r2SCAN+rVV10 run on Tl₂Sn₂S₅ [C2/c] finished: net moment = 0.00 μB/formula unit
r²SCAN run on Cr₂GaC [R-3m] (remark: other calculations of this phase find no net moment) finished: net moment = 3.60 μB/formula unit
r²SCAN run on MgTa2O4 [Pnnm] finished: net moment = 0.00 μB/formula unit
HSEsol run on CoNi [Pnma] (remark: doubtful: it relaxed to a cell whose proportions differ from the given one's by over 8%) finished: net moment = 2.72 μB/formula unit
r²SCAN run on W₄GeSi₇ [P4/mmm] finished: net moment = 0.00 μB/formula unit
r2SCAN+rVV10 run on InTa₃S₆ [R32] finished: net moment = 0.00 μB/formula unit
HSE06+D3(BJ) run on CuS₂C₂O₆F₆ [P-1] (remark: other calculations of this phase find no net moment) finished: net moment = 1.00 μB/formula unit
r²SCAN run on AuSbI3Br [P1] finished: net moment = 0.00 μB/formula unit
r²SCAN run on MoO₃·2H₂O [Cm] finished: net moment = 0.00 μB/formula unit
r2SCAN+rVV10 run on CoFePtNi [Pmmm] finished: net moment = 5.98 μB/formula unit
HSE run on BaW2O7 [P-6m2] finished: net moment = 0.00 μB/formula unit
r2SCAN+rVV10 run on Rb₆HCl₃ [P3m1] finished: net moment = 0.00 μB/formula unit
GGA-PBEsol run on RbHTe [R3m] finished: net moment = 0.00 μB/formula unit
GGA-PBEsol run on VSnS3Se [Ima2] (remark: another spin order may be lower) finished: net moment = 0.88 μB/formula unit
r²SCAN run on LiBaTaO4 [I-4] finished: net moment = 0.00 μB/formula unit
r²SCAN run on LaV₂Si₂C [P4/mmm] finished: net moment = 1.66 μB/formula unit